r²SCAN predicts that Pd2Eu5 (C2/c, monoclinic) has a magnetic moment of 5.24 Bohr magnetons per atom.